{"formula": "Ga3Ca", "sg": "Pm-3m, no. 221", "xc": "LDA", "formation energy [eV per atom]": -0.39}
{"formula": "CaMg2Pd2", "sg": "P4/mbm", "xc": "r2SCAN", "shear modulus [GPa]": 26.0, "Young's modulus [GPa]": 69.3, "Poisson ratio": 0.33, "density [g/cm³]": 5.25, "hydrostatic bulk modulus [GPa]": 68.1, "universal anisotropy index": 0.25}
{"formula": "ZrCa2O4", "sg": "Pbam, no. 55", "xc": "r2SCAN shifted to the HSE06 gap", "refractive index at 589 nm (along a)": 1.93, "refractive index at 589 nm (along b)": 1.93, "refractive index at 589 nm (along c)": 1.97}
{"formula": "SrCdSe2O6", "sg": "P21/c, no. 14", "xc": "HSE06", "computed band gap [eV]": 5.75}
{"formula": "ZnCoSr2O2Se2", "sg": "P3m1, no. 156", "xc": "HISS", "remark": "not the ground state", "lowest optical phonon at the zone centre (negative if imaginary) [cm⁻¹]": 55.44}
{"formula": "Ag8Pt", "sg": "I4/mmm, no. 139", "xc": "HSE06", "formation energy [eV per atom]": -0.02}
{"formula": "BaIn2Ga2", "sg": "I4/mmm", "xc": "r2SCAN", "formation energy [eV per atom]": -0.51}
{"formula": "(101)-oriented In4CuAg3Te8 surface", "sg": "P-4, no. 81", "case": "outermost layer 2 Te, subsurface 2 In, from the bulk band edges", "xc": "HSE06", "surface electron affinity [eV]": 4.43}